When Mg3RhAg (space group #63) is calculated with r²SCAN, the formation energy from the elements is -0.31 eV/atom.
We ran r²SCAN on Sc4Rh5In (space group P4/mmm) and found that its main component V_zz of the EFG tensor at In is -4.49 ×10²¹ V/m², its quadrupole asymmetry parameter for indium is 0.00, its magnitude of the In quadrupole coupling constant is 83.9 MHz and its max. NQR freq. (In) is 14.0 MHz.
We ran r2SCAN+D3(BJ) on Ga3AlN3Sb (space group #160) (remark: doubtful) and found that its density of states within about 0.2 eV of the Fermi energy is 0.164 states/eV per atom.
We ran r2SCAN+U on NiPt2O2(AsO4) (space group #15) and found that its d(log moment)/d(log volume) is 0.69 and its B is 164 GPa.
We ran GGA-PBEsol on Al2TeSe4 (space group I4/m) (at 1.5 GPa) and found that its V/N is 23.8 Å³ per atom.
We ran r2SCAN with HSE06 band edges on the O_i defect in Ba2In2O5 (space group #46) (remark: further charges may be stable) and found that its (−2/−1) thermodynamic transition level above the valence band edge is 1.01 eV and its (−2/−1) thermodynamic transition level below the conduction band edge is 1.18 eV.
When NbTe3O9 (space group Cc) is calculated with r²SCAN, the energy offset ΔE to the next same-spin valence band is 0.88 eV.
We ran r²SCAN on Ca6Pt5Ag (space group Cmmm) and found that its N(E_F) including spin-orbit coupling is 0.18 per eV per atom.
We ran r²SCAN on the neutral V_Sb defect in PdSbSe (space group #198) (Sb-rich growth conditions) and found that its ΔE_f is 1.74 eV.
When the O_i defect in α-MgSO4 (at the allowed chemical potentials that minimize its formation energy) is calculated with r2SCAN with HSE06 band edges, the E_form at the VBM (q = +1) is 2.39 eV, the E_form at the VBM (q = 0) is 3.75 eV, the E_form at the VBM (q = -1) is 8.36 eV and the E_form at the VBM (q = -2) is 12.38 eV.
We ran phonons alone in r2SCAN, at 300 K on Ti4C3N (space group R-3m) and found that its electron mean free path λ at room temperature (r2SCAN, with any SOC correction) is 13.2 nm and its phonon contribution to the electrical resistivity at room temperature at the r2SCAN level, with any spin-orbit coupling (SOC) correction included is 13.83 μΩ-cm.
We ran r²SCAN on Mg5Zn6Al (space group #71) and found that its ε_2^inter(3 eV) is 6.8 and its ε_2^inter(5 eV) is 1.3.
When C11H18O4 (space group P21) is calculated with r2SCAN+rVV10, the E_hull is 156 meV/atom, the cohesive energy is 4.52 eV/atom and the mass per unit volume is 1.34 g cm⁻³.
We ran a learned potential on amorphous Ge16Ga10Te74 and found that its ρ_mass is 5.351 g cm⁻³, its number density is 28.512 atoms/nm³ and its mean coordination number ⟨r⟩ is 2.704.
We ran r²SCAN on Sr2ZnIrO6 (space group P-1) and found that its m_h* at 17° from [110] is 1.8 m_e, its m_h* at 18° from [1−10] is 1.8 m_e and its m_h* (8° from c*) is 3.0 m_e.
We ran r²SCAN on RhSb (space group P63/mmc) and found that its real part of the dielectric function at 633 nm is -4.8 and its ε_2 at 633 nm is 13.
When amorphous Sb36Ge24Se40 is calculated with r2SCAN with HSE06's shift (remark: a learned potential made the glass), the real part of the refractive index at 1550 nm is 4.361.
When La6CBi2 (space group Fm-3m) is calculated with r2SCAN+rVV10, the real part of the dielectric function at 633 nm is 1.3 and the ε_2 at 633 nm is 10.
We ran r²SCAN on Sc2MgAu4Ga (space group #166) and found that its B_0 is 112 GPa.
When CuInW2O8 (space group #15) is calculated with r2SCAN + SOC, the SOC-induced valence-band spin splitting is 0.00 meV, the k-linear spin-splitting coefficient of the valence band is 0.00 eV Å, the spin splitting of the conduction band is 0.00 meV and the conduction-band spin-splitting coefficient α is 0.00 eV Å.
When ZnAlON (space group #26) is calculated with r²SCAN, the elastic tensor component C11 is 309 GPa, the elastic tensor component C12 is 117 GPa, the elastic tensor component C13 is 95.7 GPa, the elastic tensor component C22 is 274 GPa, the elastic tensor component C23 is 117 GPa and the elastic tensor component C33 is 307 GPa.
We ran r2SCAN+rVV10 on BaCuCmTe3 (space group #63) and found that its E_hull is 0.0 meV/atom, its cohesive energy is 4.42 eV/atom, its mass per unit volume is 7.28 g cm⁻³, its total magnetic moment is 0.00 μB per formula unit and its E_form (SOC) is -1.405 eV/atom.
We ran r2SCAN+rVV10 on Sb17S27 (space group #1) and found that its N(E_F) including spin-orbit coupling is 0.16 per eV per atom.
We ran r2SCAN+rVV10 on SnBiTe3 (space group #11) and found that its calculated band gap E_g is 0.00 eV.